First-principles data

crystal  symmetry  method  remark  result
monoclinic Cd$_2$K$_2$STe$_2$  #12  r2SCAN+rVV10  -  cell volume V 454.6 Å³; number of atoms in the cell 14; volume per atom 32.47 Å³
orthorhombic Co$_3$Mn$_2$Tl  #65  HISS  doubtful: it relaxed to a cell whose proportions differ from the given one's by over 8%  unit-cell volume (12 atoms) 189.6 Å³; volume per atom 15.80 Å³